First-principles data

| compound | symmetry | measured | functional | bulk modulus [GPa] |
|---|---|---|---|---|
| HfTaNb2C2N2 | I4/mmm | - | DFT-r2SCAN | 312 |
| Pb3Bi2S6 | Cmcm | - | optB86b-vdW | 54 |
| AgSn$_{2}$Sb | R-3m | - | DFT-PBEsol | 62 |
| monoclinic Ca2RuSbO6 | P2_1/c, No. 14 | - | DFT-r2SCAN | 173 |
| monoclinic Cu$_{2}$GeS$_{3}$ | - | - | RPBE | 62 |
| MgV$_{2}$O$_{5}$ | Cmcm | - | r2SCAN+U | 111 |
| BiScIn$_{2}$S$_{6}$ | P2$_{1}$/m | - | r2SCAN+rVV10 | 37 |
| NiAs-type NiS | - | bulk modulus 156 GPa (NiAs type, isothermal, powder XRD) | DFT-r2SCAN | 113 |
| RhCu8 | I4/mmm | - | DFT-r2SCAN | 175 |
| TiAsTe | Immm | - | r2SCAN+D4 | 91 |
| CaAgP$_{3}$O$_{9}$ | P-1 | - | DFT-r2SCAN | 66 |
| InHBr$_{2}$ | I4/mcm | - | DFT-r2SCAN | 16 |